At the HSEsol level, PbCoRuO<sub>6</sub> (P312) (pressurized to 4 GPa) shows a volume of 10.5 Å³/atom.
According to DFT-r2SCAN, Ti8GeSb2 (C2/m) has a shear modulus of 57.2 GPa, a Young's modulus of 148 GPa, a Poisson ratio of 0.29, a density of 6.05 g/cm³, a hydrostatic bulk modulus of 117 GPa and a universal anisotropy index of 0.74.
At the r²SCAN + spin-orbit coupling level, DyAsS (Pnma) (remark: The undoped crystal's own electrons and holes change the coefficient by 10 μV/K or more up to 10¹⁹ per cm³ at 300 K, up to 10¹⁹ at 600 K and up to 10²⁰ at 900 K, and the second set's often at heavier doping and lower temperature too. Those values, of which some even have their sign reversed, hang on the gap, and on giving electrons and holes the same relaxation time. r2SCAN usually makes a gap too narrow. In the DFT code and without spin-orbit coupling, HSE06 gives these bands a gap of 0.03 eV) shows a undoped Seebeck coefficient (a, 300 K) of 189 μV/K, a undoped Seebeck coefficient (a, 600 K) of 94 μV/K, a undoped Seebeck coefficient (a, 900 K) of 81 μV/K, a undoped Seebeck coefficient (b, 300 K) of -140 μV/K, a undoped Seebeck coefficient (b, 600 K) of -92 μV/K and a undoped Seebeck coefficient (b, 900 K) of -80 μV/K.
At the r²SCAN+rVV10 with HSE06 band edges level, Fm-3m Au(110) deposited on F-43m LiZnN(110) (remark: this method failed a lab check: a barrier's change between two metals on one substrate) shows an electron barrier of 1.02 eV and a hole barrier of 0.875 eV.
At the r²SCAN+U level, MoMn<sub>3</sub>O<sub>6</sub> (R-3) shows a calculated Kane energy of the transition across the least direct gap of 0.48 eV, a calculated height of the onset of absorption above the band gap of 0.21 eV, a birefringence at 589 nm of 0.252 and a refractive index at 589 nm of 2.11.
According to r²SCAN+rVV10, U<sub>3</sub>PaCs<sub>4</sub>S<sub>12</sub> (Im-3m) has a sizes of spin moments (with spin-orbit coupling, U) of 1.10 μB.
At the DFT-r2SCAN level, a (112)-oriented surface of D022 Pd<sub>3</sub>Ta (I4/mmm) (outermost layer Pd3Ta, subsurface Pd3Ta) shows a tensile surface stress averaged over directions of 2.4 N/m.
At the r²SCAN+rVV10 with HSE06 band edges level, I4<sub>1</sub>/amd Sn(100) deposited on Fm-3m GeTe(110) (remark: this method failed a lab check: a barrier's change between two metals on one substrate) shows an electron barrier of 0.29 eV and a hole barrier of 0.00 eV.